tetragonal HfMgN₂ [I4₁/amd, No. 141]
functional: HSE06
cell volume: 178.4 Å³
number of formula units Z: 4